Simulation summary

## Ag2HgGeSe4 (I-4)
DFT (r2SCAN) results
magnetic moment: 0.00 μB/formula unit

## SrFeGe (P4/nmm)
r2SCAN+rVV10 results
magnetic moment per formula unit: 0.00 μB

## tetragonal GaSi₂Sb (P4̄2₁m)
r2SCAN+rVV10 results
magnetic moment: 0.00 μB per formula unit

## orthorhombic Hg₄ZrCl₅ (Amm2)
r2SCAN+D4 results
total magnetic moment per formula unit: 0.00 μB

## tetragonal Li₃Bi (I4/m)
DFT-PBE results
total spin moment per formula unit: 0.00 μB

## tetragonal CrIr₂Rh (I4̄m2)
MS0 results
remark: another spin order may be lower
net magnetic moment: 1.62 μB per formula unit

## BiNiTe (Pmn21)
r2SCAN+rVV10 results
magnetic moment: 0.00 μB per formula unit

## tetragonal CrPt₂Pd (P4/mmm)
r2SCAN+rVV10 results
remark: other calculations of this phase find no net moment
net moment: 2.93 μB/formula unit